r2SCAN+D3(BJ) run on HfGeSe4 in I41/a finished: density of states within about 0.4 eV of the Fermi level = 0.230 states/eV per atom
r2SCAN+D3(BJ) run on Pt3S2Se2Te2 in P3m1, No. 156 finished: density of states within about 0.4 eV of the Fermi level = 0.306 states/eV per atom
DFT-r2SCAN run on Mg2ScWS6 in R3, No. 146 finished: density of states within about 0.4 eV of the Fermi level = 0.413 states/eV per atom, highest zone-centre vibration of the computed cell = 415.0 cm⁻¹
DFT-PBEsol run on Y2Fe2In in Cmmm, No. 65 finished: density of states within about 0.4 eV of the Fermi level = 0.951 states/eV per atom
SG4 run on V6Al2C in Immm, neutral Al vacancy, 36-atom cell finished: density of states within about 0.4 eV of the Fermi level = 0.823 states/eV per atom
AM05 run on Hf2Pd3Ag in P4mm, No. 99 finished: density of states within about 0.4 eV of the Fermi level = 0.411 states/eV per atom
DFT (LDA) run on Sc2ZrN2 in Immm, No. 71 finished: density of states within about 0.4 eV of the Fermi level = 0.495 states/eV per atom
AM05 run on CaSi3 in I4/mmm, Sc substituting for Ca (17-fold site), 1 in 16 finished: density of states within about 0.4 eV of the Fermi level = 0.348 states/eV per atom
r2SCAN+D3(BJ)+SOC run on Sc2Pt2In in P4/mbm, neutral In-on-Sc antisite, 30-atom cell finished: density of states within about 0.4 eV of the Fermi level = 0.556 states/eV per atom
r2SCAN+rVV10 run on Ru6Pt6CuNi3 in Fmm2, No. 42, on the lattice of Ru6Co6CuNi3 finished: density of states within about 0.4 eV of the Fermi level = 1.053 states/eV per atom
DFT-PBEsol run on Co2Pt in P-3m1, No. 164 finished: density of states within about 0.4 eV of the Fermi level = 0.979 states/eV per atom, spin polarisation near the Fermi level = -58.03 %, highest zone-centre vibration of the computed cell = 303.6 cm⁻¹, largest spin moment on one atom = 1.815 μB
vdW-DF3-opt1 run on TiMo3S2Se6 in P3m1, No. 156, -4.5% biaxial strain in the (0001) plane finished: density of states within about 0.4 eV of the Fermi level = 0.248 states/eV per atom
DFT (LDA) run on Li3CrMo2O6 in C2/m (remark: not the ground state) finished: density of states within about 0.4 eV of the Fermi level = 0.249 states/eV per atom, spin polarisation near the Fermi level = -23.39 %, largest spin moment on one atom = 1.815 μB
SOGGA run on Ir3CuZn4 in I4/mmm, No. 139, Li-on-Zn substitution (LiZn), 12.5% Li finished: density of states within about 0.4 eV of the Fermi level = 0.516 states/eV per atom
DFT-r2SCAN run on V3B2 in P4/mbm, No. 127, Co-on-vanadium substitution (Co_V) (12-fold site), 1 in 18 finished: density of states within about 0.4 eV of the Fermi level = 0.372 states/eV per atom, spin polarisation near the Fermi level = 4.70 %, net spin moment of the cell = 2.114 μB, largest spin moment on one atom = 1.575 μB
vdW-DF-cx run on IrSn2 in Fm-3m, Rh substituting for Ir, 1 in 8 finished: density of states within about 0.4 eV of the Fermi level = 0.445 states/eV per atom
DFT-HSE06 run on In4Co4BiSb3 in P-43m, No. 215 finished: density of states within about 0.4 eV of the Fermi level = 0.551 states/eV per atom
WC run on Pd3Pt3Si8 in P2/m finished: density of states within about 0.4 eV of the Fermi level = 0.337 states/eV per atom
AM05 run on Ru6Al5Ge in Cmmm finished: density of states within about 0.4 eV of the Fermi level = 0.678 states/eV per atom
DFT-r2SCAN run on In6N2P3Sb in Pm, No. 6, +1% biaxial strain in the (010) plane, other dimensions held finished: density of states within about 0.4 eV of the Fermi level = 0.090 states/eV per atom, energy relative to the unstrained cell = 2.238 meV/atom, mean in-plane stress, positive in tension = 1.690 GPa
DFT-r2SCAN run on CuBSe2 in C2/m, No. 12, Bi-on-Se substitution (BiSe) (4-fold site), 1 in 16 finished: density of states within about 0.4 eV of the Fermi level = 0.277 states/eV per atom
DFT-PBEsol run on Hf8C4N in R-3m, No. 166 finished: density of states within about 0.4 eV of the Fermi level = 0.352 states/eV per atom
DFT-r2SCAN run on LiMgSc8Cd2Zn4 in P2/m, No. 10 finished: density of states within about 0.4 eV of the Fermi level = 0.836 states/eV per atom
DFT-HSE06 run on Ti8CN4 in R-3m, No. 166, neutral missing Ti atom (VTi) (4-fold site), 26-atom cell finished: density of states within about 0.4 eV of the Fermi level = 0.373 states/eV per atom